First-principles data

With PET-OMat-S (machine-learned potential), we obtain for Al4CuRh [C2/m] a modulus of rigidity (Hill average) of 53.56 GPa, a Hill-averaged Young's modulus of 140.5 GPa, a Voigt-Reuss-Hill Poisson ratio ν_VRH of 0.312, a vL (polycrystal) of 6.075 km/s, a vt (polycrystal) of 3.176 km/s and a Debye temperature derived from elastic moduli of 435.8 K. With PET-OMat-S (machine-learned potential), we obtain for GaCo2Ta [P4/mmm] a modulus of rigidity (Hill average) of 63.97 GPa, a Hill-averaged Young's modulus of 171.6 GPa, a single-crystal elastic constant C11 of 258.0 GPa, a single-crystal elastic constant C12 of 127.0 GPa, a single-crystal elastic constant C13 of 156.2 GPa and a single-crystal elastic constant C33 of 231.0 GPa. Calculations on BAl3P3As [Pm] with GFN1-xTB (tight binding) yield a modulus of rigidity (Hill average) of 39.12 GPa, a Hill-averaged Young's modulus of 101.3 GPa, a Voigt-Reuss-Hill Poisson ratio ν_VRH of 0.295, an empirical Vickers hardness estimate of 5.908 GPa, a vL (polycrystal) of 6.897 km/s and a vt (polycrystal) of 3.719 km/s. Calculations on SrSiO3 [P212121] with rigid-ion Morse (force field) yield a modulus of rigidity (Hill average) of 22.81 GPa, a Hill-averaged Young's modulus of 57.59 GPa, a Voigt-Reuss-Hill Poisson ratio ν_VRH of 0.262, a vL (polycrystal) of 4.406 km/s, a vt (polycrystal) of 2.501 km/s and a Debye temperature derived from elastic moduli of 336.4 K. Calculations on Al2Ga4InAs7 [R3m] with GGA-PBEsol yield a modulus of rigidity (Hill average) of 38.76 GPa, a Hill-averaged Young's modulus of 97.57 GPa, a single-crystal elastic constant C11 of 125.3 GPa, a single-crystal elastic constant C12 of 40.90 GPa and a single-crystal elastic constant C13 of 34.30 GPa. Calculations on Ba2Mg4Si3GeO14 [Pm] with MACE-MPA-0 (machine-learned potential) yield a modulus of rigidity (Hill average) of 31.74 GPa, a Hill-averaged Young's modulus of 83.84 GPa, a Voigt-Reuss-Hill Poisson ratio ν_VRH of 0.321, a vL (polycrystal) of 5.863 km/s, a vt (polycrystal) of 3.013 km/s and a Debye temperature derived from elastic moduli of 408.3 K. Calculations on InLiNa2Br6 [R3] with GGA-PBEsol yield a modulus of rigidity (Hill average) of 6.94 GPa, a Hill-averaged Young's modulus of 17.51 GPa, a single-crystal elastic constant C11 of 29.22 GPa, a single-crystal elastic constant C12 of 10.45 GPa, a single-crystal elastic constant C13 of 5.22 GPa and a single-crystal elastic constant C33 of 16.32 GPa. Calculations on Pd2AgCu3 [Fddd] with MACE-MPA-0 (machine-learned potential) yield a modulus of rigidity (Hill average) of 35.72 GPa, a Hill-averaged Young's modulus of 98.26 GPa, a Voigt-Reuss-Hill Poisson ratio ν_VRH of 0.375, a vL (polycrystal) of 4.239 km/s, a vt (polycrystal) of 1.894 km/s and a Debye temperature derived from elastic moduli of 262.6 K. With SevenNet-0 (machine-learned potential), we obtain for InRh2Mg [Cmcm] a modulus of rigidity (Hill average) of 45.11 GPa, a Hill-averaged Young's modulus of 122.4 GPa, a highest Gamma-point phonon wavenumber of the calculated cell of 271.1 1/cm, a Voigt-Reuss-Hill Poisson ratio ν_VRH of 0.357, a vL (polycrystal) of 4.785 km/s and a vt (polycrystal) of 2.258 km/s. With PET-OMat-S (machine-learned potential), we obtain for AgZrGe2 [P4/nmm] a modulus of rigidity (Hill average) of 48.57 GPa, a Hill-averaged Young's modulus of 124.8 GPa, a single-crystal elastic constant C11 of 148.5 GPa, a single-crystal elastic constant C12 of 92.76 GPa, a single-crystal elastic constant C13 of 66.35 GPa and a single-crystal elastic constant C33 of 130.4 GPa. With MEAM (force field), we obtain for Co9Fe2Mn [P4/mmm] a modulus of rigidity (Hill average) of 76.72 GPa, a Hill-averaged Young's modulus of 204.8 GPa, a single-crystal elastic constant C11 of 324.6 GPa, a single-crystal elastic constant C12 of 89.34 GPa, a single-crystal elastic constant C13 of 193.3 GPa and a single-crystal elastic constant C33 of 277.1 GPa. With Stillinger-Weber (force field), we obtain for Hg3Cd3Se2S4 [Cm] a modulus of rigidity (Hill average) of 29.28 GPa, a Hill-averaged Young's modulus of 75.74 GPa, a highest Gamma-point phonon wavenumber of the calculated cell of 354.3 1/cm, a Voigt-Reuss-Hill Poisson ratio ν_VRH of 0.293, a vL (polycrystal) of 3.910 km/s and a vt (polycrystal) of 2.115 km/s. With GGA-PBEsol, we obtain for Ba2La2O2SeS2 [C2/m] a modulus of rigidity (Hill average) of 20.27 GPa, a Hill-averaged Young's modulus of 51.89 GPa, a highest Gamma-point phonon wavenumber of the calculated cell of 516.6 1/cm, a Ba2La2O2S3–Ba2La2O2Se3 mixing energy (C2/m endmembers as reference) of 18.41 meV atom⁻¹, a Voigt-Reuss-Hill Poisson ratio ν_VRH of 0.280 and a vL (polycrystal) of 3.578 km/s. Calculations on NaAgN2O6 [R-3] with PBEsol+D3(BJ) yield a modulus of rigidity (Hill average) of 12.50 GPa, a Hill-averaged Young's modulus of 34.08 GPa, a highest Gamma-point phonon wavenumber of the calculated cell of 1349 1/cm, a NaNO3–AgNO3 mixing energy (R-3c endmembers as reference) of -1.753 meV atom⁻¹, a Voigt-Reuss-Hill Poisson ratio ν_VRH of 0.363 and a vL (polycrystal) of 4.082 km/s. Calculations on SiCO4 [C2221] with PET-OMAD-S (machine-learned potential) yield a modulus of rigidity (Hill average) of 64.19 GPa, a Hill-averaged Young's modulus of 138.4 GPa, a highest Gamma-point phonon wavenumber of the calculated cell of 1210 1/cm, a SiO2–CO2 mixing energy (P41212 endmembers as reference) of 4.653 meV atom⁻¹, a Voigt-Reuss-Hill Poisson ratio ν_VRH of 0.078 and a vL (polycrystal) of 7.025 km/s. Calculations on Pt2Co5Mn3 [P3m1] with PET-OMat-S (machine-learned potential) yield a modulus of rigidity (Hill average) of 106.8 GPa, a Hill-averaged Young's modulus of 270.6 GPa, a single-crystal elastic constant C11 of 370.1 GPa, a single-crystal elastic constant C12 of 133.4 GPa, a single-crystal elastic constant C13 of 102.9 GPa and a single-crystal elastic constant C33 of 328.6 GPa.